First-principles data

[r²SCAN+rVV10] C₂₀H₂₈N₄NiO₁₄(001) surface [P-1], terminated by H over H (out of CHO), HN (out of H₂N), H (out of H₂N), C, CO (out of CHO), H, H and C: on-site magnetic moment μ of the outermost Ni atoms = 1.68 μB
[r²SCAN] AgPd(SO₄)₂(100) surface [C2/m], terminated by O over O and S: on-site magnetic moment μ of the outermost Pd atoms = 0.56 μB
[r²SCAN] CoIn₂(11-1) surface [P-1], terminated by In over Co: on-site magnetic moment μ of the outermost Co atoms = 1.59 μB
[r²SCAN] monoclinic CuF2 [P21/c], (110) surface, ending in half a plane of F over half a plane of Cu, half a plane of F and Cu: on-site magnetic moment μ of the outermost Cu atoms = 0.73 μB
[r²SCAN] Co₈Ge(100) surface [I4/mmm], terminated by a half layer of Co₂Ge over Co: on-site magnetic moment μ of the outermost Co atoms = 1.99 μB
[r²SCAN] Y3CoSi3 [C2/m], (010) surface, ending in Y3CoSi3 over Y3CoSi3: on-site magnetic moment μ of the outermost Co atoms = 1.42 μB
[r²SCAN+U] CaMnP₂O₇(110) surface [P-1], terminated by 2 O over Mn: on-site magnetic moment μ of the outermost Mn atoms = 4.16 μB
[r²SCAN] Li2Cu2TeO6 [C2/m], (10-1) surface, ending in O over 2 O: on-site magnetic moment μ of the outermost Cu atoms = 0.61 μB
[r²SCAN] Sc₄In₃Al(104) surface [P4/mmm], terminated by Sc₄In₃Al over Sc₄In₃Al: on-site magnetic moment μ of the outermost Sc atoms = 0.40 μB
[r²SCAN] Co₅Si(130) surface [Pmmn], terminated by Co₅Si over Co₅Si: on-site magnetic moment μ of the outermost Co atoms = 1.87 μB
[r²SCAN] SrMnCuGe₂(001) surface [I-4m2], terminated by a half layer of Sr over Ge: on-site magnetic moment μ of the outermost Mn atoms = 3.63 μB
[r²SCAN+U+rVV10] CdI2-type TiCl₂(11-21) surface, terminated by a half layer of Cl over a half layer of Ti, a half layer of Cl and Cl: on-site magnetic moment μ of the outermost Ti atoms = 1.50 μB
[r²SCAN+rVV10] KCeSiS₄(001) surface [P2₁/m], terminated by K over S: on-site magnetic moment μ of the outermost Ce atoms = 0.99 μB
[r²SCAN] Mg₂FeIr₅B₂(110) surface [P4/mbm], terminated by a half layer of Fe over MgIr₂: on-site magnetic moment μ of the outermost Fe atoms = 3.39 μB
[r²SCAN] Co₂₁Ge₂B₆(100) surface [Fm-3m], terminated by a half layer of Ge over B: on-site magnetic moment μ of the outermost Co atoms = 1.93 μB
[r²SCAN+U+rVV10] Mn(SO₄)₂(110) surface [C2/m], terminated by O over O and S: on-site magnetic moment μ of the outermost Mn atoms = 2.74 μB
[r²SCAN] Ag₂Ni₂AsO₆(010) surface [C2/m], terminated by AgNiO₂ over AsO₂: on-site magnetic moment μ of the outermost Ni atoms = 1.38 μB
[r²SCAN+U] Cu₂Mn₃O₈(100) surface [C2/m], terminated by Cu over 2 O: on-site magnetic moment μ of the outermost Cu atoms = 0.57 μB, on-site magnetic moment μ of the outermost Mn atoms = 2.59 μB
[r²SCAN] β-Mn-type Mo₃Co₂N(100) surface, terminated by Mo over Co: on-site magnetic moment μ of the outermost Co atoms = 1.65 μB
[r²SCAN+U] orthorhombic YFeO₃(001) surface, terminated by O over 2 O and Y: on-site magnetic moment μ of the outermost Fe atoms = 3.78 μB
[r²SCAN+U] Mn₂O(BO₃) [P2₁/c], (10-1) surface plane, terminated by Mn₂O₃B over O: on-site magnetic moment μ of the outermost Mn atoms = 4.00 μB
[r²SCAN] epsilon-Fe₂N(10-10) surface, terminated by Fe₂N over Fe₂N and Fe₂N: on-site magnetic moment μ of the outermost Fe atoms = 2.33 μB
[r²SCAN+U] Ba₂La₂CoTe₂O₁₂(0001) surface [R-3], terminated by Ba over 3 O: on-site magnetic moment μ of the outermost Co atoms = 2.61 μB
[r²SCAN+U] monoclinic FeNbO₄(010) surface [P2/c], terminated by 2 O over Fe: on-site magnetic moment μ of the outermost Fe atoms = 3.79 μB